crystal & space group & method & remark & result \\
\hline
Nb2Mo2S7Se & P3m1 & PBE+D3(BJ) & - & volume of the conventional unit cell 218.2 Å³; number of formula units Z 1 \\
tetragonal PtNiCuAl$_3$ & P4mm & SevenNet-l3i5 (machine-learned potential) & - & volume of the conventional unit cell (Z = 1) 80.47 Å³ \\
cubic Ti$_7$WN$_8$ & P$\bar{4}$3m & r2SCAN & - & unit cell volume (Z = 4) 611.8 Å³ \\
monoclinic InNbO$_4$ & C2/m & r2SCAN & - & unit cell volume 342.7 Å³; number of atoms in the cell 24 \\
cesium hexabromotungstate(IV) & Fm-3m, no. 225 & AM05 & doubtful: a missing or small moment may come from starting with too little spin, or none & cell volume V (Z = 4) 1187 Å³; volume per atom 32.97 Å³ \\
triclinic YTiRuO$_6$ & P1 & r2SCAN & - & cell volume (Z = 2) 226.3 Å³ \\
orthorhombic SrTb$_2$O$_4$ & Pnma & r2SCAN & - & unit-cell volume 414.1 Å³; number of formula units Z 4; volume per atom 14.79 Å³ \\
hexagonal AgScO$_2$ & P6$_3$/mmc & vdW-DF3-opt2 & - & conventional cell volume 110.3 Å³; number of atoms in the cell 8 \\
CuGaMoO5 & C2/m & r2SCAN & - & unit cell volume 443.5 Å³; number of formula units Z 4; volume per atom 13.86 Å³ \\
monoclinic SnVF$_4$ & P2$_1$/c & r2SCAN+U+rVV10 & - & volume of the conventional unit cell 1024 Å³; number of atoms in the cell 72 \\
cubic Ge$_3$N$_4$ & I$\bar{4}$3d & PBE+D3(BJ) & - & volume of the conventional unit cell (28 atoms) 326.0 Å³ \\
Na2SrGeSb2(PO4)6 & C2/c & r2SCAN & - & unit cell volume 1832 Å³; number of formula units Z 4 \\